ZrNi$_4$In in No. 216 was studied in PBEsol+DMFT, where its largest screened d-shell local moment in the paramagnetic phase equals 0.093 Bohr magnetons and its largest equal-time local magnetic moment of any d shell equals 1.021 Bohr magnetons. SrPd$_4$O$_8$ in No. 166 (-1.5% (0001) biaxial strain) was studied in PBEsol+DMFT, where its largest screened d-shell local moment in the paramagnetic phase equals 1.523 Bohr magnetons and its largest equal-time local magnetic moment of any d shell equals 1.643 Bohr magnetons. η-manganese(II) nitride was studied in PBEsol+DMFT (remark: not the ground state), where its largest screened d-shell local moment in the paramagnetic phase equals 4.089 Bohr magnetons and its largest equal-time local magnetic moment of any d shell equals 4.211 Bohr magnetons. Within PBEsol+DMFT, RuAl2 in Cmcm is found to have a largest screened d-shell local moment in the paramagnetic phase of 0.093 Bohr magnetons, a largest equal-time local magnetic moment of any d shell of 1.385 Bohr magnetons and a ratio of the quasiparticle effective mass to the band mass of 1.121.